{"formula": "CrFeNi6", "sg": "P4/mmm", "xc": "r2SCAN", "unit cell volume [Å³]": 87.84, "number of formula units Z": 1}
{"formula": "CsRb2NpBr6", "sg": "P2_1/c", "xc": "r²SCAN+U", "cell volume [Å³]": 853.2, "number of atoms in the cell": 20, "volume per atom [Å³]": 42.66}